DFT results

With GGA-PBE, we obtain for TiVO3 in R3c (remark: not the ground state) a volume of the conventional unit cell (hexagonal axes) of 308.3 Å³, a number of atoms in the cell of 30 and a volume per atom of 10.28 Å³. Calculations on ScWO4 in Cmmm with MACE-MPA-0 (machine-learned potential) (remark: doubtful: it relaxed to a cell whose proportions differ from the given one's by over 8%) yield a volume of the conventional unit cell (12 atoms) of 147.6 Å³ and a volume per atom of 12.30 Å³.